DFT results

Formula & Symmetry & Theory & Remark & Result \\
\hline
W3NbSe3Te5 & Pm & PBE+D3(BJ) & - & unit cell volume (Z = 1) 275.9 Å³; volume per atom 22.99 Å³ \\
ScTi2Ru3 & P4/mmm & PET-MAD-S 1.6 (machine-learned potential) & - & unit cell volume (6 atoms) 90.84 Å³; volume per atom 15.14 Å³ \\
MgCd$_{2}$Zn$_{3}$Te$_{6}$ & P3m1 & r2SCAN meta-GGA & - & unit cell volume 379.2 Å³; number of atoms in the cell 12 \\
Cd$_{3}$F$_{2}$Br$_{4}$ & I4/mmm & optB88-vdW & - & unit cell volume (18 atoms) 555.3 Å³ \\
BaInO3 & Pm-3m & TPSS & - & unit cell volume (5 atoms) 76.44 Å³ \\
Sr$_{2}$Cd$_{2}$In$_{6}$O$_{12}$Te & Fmm2 & SevenNet-0 (machine-learned potential) & - & unit cell volume (Z = 4) 2060 Å³ \\
titanium trisulfide & P2$_{1}$/m & CHGNet 0.3.0+D3(BJ) (machine-learned potential) & - & unit cell volume (8 atoms) 141.7 Å³ \\
Zn$_{4}$Se$_{2}$TeS & I$\bar{4}$2m & PET-OMAD-S (machine-learned potential) & - & unit cell volume (16 atoms) 364.8 Å³; volume per atom 22.80 Å³ \\
HgGa$_{4}$As$_{4}$Se & R3m & r2SCAN+rVV10 & - & unit cell volume (hexagonal axes) 707.1 Å³; number of atoms in the cell 30; volume per atom 23.57 Å³ \\
SnGeBi4Se8 & C2/m & rVV10 & - & unit cell volume 809.5 Å³; number of formula units Z 2 \\
TaNb$_{2}$AsSb$_{2}$ & Imm2 & HSE06 hybrid DFT & - & unit cell volume 472.6 Å³; number of formula units Z 4 \\
tetragonal Ba122 & I4/mmm & GGA-PBE & doubtful & unit cell volume (Z = 2) 199.7 Å³ \\